{"formula": "Nb8Zn", "sg": "I4/mmm, #139", "xc": "DFT-r2SCAN", "unit cell volume [Å³]": 317.3, "number of formula units Z": 2}
{"formula": "Cu3VSe3Te", "sg": "R3m, #160", "xc": "LDA+U", "unit cell volume (hexagonal axes) [Å³]": 519.2, "number of formula units Z": 3}
{"formula": "La2Cr2O3Se2", "sg": "I4/mmm", "xc": "DFT-PBEsol", "remark": "not the ground state", "unit cell volume [Å³]": 295.0, "number of formula units Z": 2}
{"formula": "C19H10O3", "sg": "P-1, #2", "xc": "r2SCAN+rVV10", "unit cell volume (64 atoms) [Å³]": 598.4, "volume per atom [Å³]": 9.350}
{"formula": "Ga3P2As", "sg": "P3m1, #156", "xc": "DFT-PBE", "unit cell volume (6 atoms) [Å³]": 130.6}
{"formula": "Pb3SbTe2", "sg": "I4/mmm, #139", "xc": "r2SCAN+rVV10", "unit cell volume (12 atoms) [Å³]": 397.7, "volume per atom [Å³]": 33.14}
{"formula": "Sb2Te2ClI", "sg": "P3m1", "xc": "PET-OMAD-S+D3(BJ) (machine-learned potential)", "unit cell volume (6 atoms) [Å³]": 183.8}
{"formula": "TiPdS2", "sg": "P-6m2, #187", "xc": "r2SCAN+rVV10", "unit cell volume (4 atoms) [Å³]": 70.79, "volume per atom [Å³]": 17.70}
{"formula": "hexagonal La2O3", "sg": "P-3m1, #164", "xc": "DFT-PBEsol", "unit cell volume (5 atoms) [Å³]": 79.81}
{"formula": "YLuS3", "sg": "Cmcm, #63", "xc": "r2SCAN+rVV10", "unit cell volume (20 atoms) [Å³]": 434.8}
{"formula": "B2 PdCu", "xc": "TM", "unit cell volume (Z = 1) [Å³]": 26.08, "volume per atom [Å³]": 13.04}
{"formula": "Ag16PtUTa14O48", "sg": "R-3, #148", "xc": "r2SCANh", "unit cell volume (hexagonal axes) [Å³]": 2904, "number of atoms in the cell": 240, "volume per atom [Å³]": 12.10}
{"formula": "NiCoF6", "sg": "P2/c, #13", "xc": "r2SCAN+U", "unit cell volume [Å³]": 179.8, "number of atoms in the cell": 16}
{"formula": "MoTa2W3", "sg": "P2/m, #10", "xc": "BEEF-vdW", "unit cell volume (6 atoms) [Å³]": 100.3}
{"formula": "TaPd6Zn", "sg": "P4/mmm", "xc": "r2SCAN+SOC", "unit cell volume [Å³]": 119.0, "number of formula units Z": 1}
{"formula": "WMo3N4", "sg": "P-3m1, #164", "xc": "DFT (LDA)", "unit cell volume (8 atoms) [Å³]": 77.70}
{"formula": "Mg3PuN4", "sg": "P2/c, #13", "xc": "DFT-r2SCAN", "unit cell volume (16 atoms) [Å³]": 181.4}
{"formula": "Sr3CaCu4O8", "sg": "Pmmm, #47", "xc": "DFT-r2SCAN", "unit cell volume (16 atoms) [Å³]": 204.6}
{"formula": "Ba2AsCl", "sg": "P63/mmc", "xc": "r2SCAN+rVV10", "unit cell volume [Å³]": 291.2, "number of atoms in the cell": 8, "volume per atom [Å³]": 36.40}
{"formula": "ZrIr3Si3Ge", "sg": "Pm, #6", "xc": "DFT-PBEsol", "unit cell volume (8 atoms) [Å³]": 123.8}
{"formula": "ZrTeBrI", "sg": "R3m, #160", "xc": "rVV10", "unit cell volume (hexagonal axes) [Å³]": 399.5, "number of formula units Z": 3}
{"formula": "Mg2Al5In", "sg": "C222", "xc": "HSE12", "unit cell volume [Å³]": 299.0, "number of atoms in the cell": 16}
{"formula": "HfWMn4", "sg": "P-3m1", "xc": "MACE-MPA-0 (machine-learned potential)", "unit cell volume [Å³]": 159.0, "number of formula units Z": 2, "volume per atom [Å³]": 13.25}
{"formula": "CdHg4Te5", "sg": "Imm2", "xc": "DFT-r2SCAN", "unit cell volume (20 atoms) [Å³]": 710.5}